Computed values

At the PBEsol+DMFT level, Rh3NiGa2 (P-3m1) shows a linear specific heat coefficient γ of 25.494 mJ/(mol K²).